crystal & case & functional & result \\
\hline
wurtzite-derived BeN₂Si & (010) surface plane, atoms: as cut & HSE06, as a correction to r²SCAN+rVV10 & surface HSE06 ionization potential 6.89 eV; surface electron affinity χ calculated with HSE06 0.40 eV \\
chalcopyrite GaLiTe₂ & (110) surface plane & HSE06, as a correction to r²SCAN+rVV10 & surface HSE06 ionization potential 5.85 eV; EA (HSE06, most stable surface) 3.43 eV \\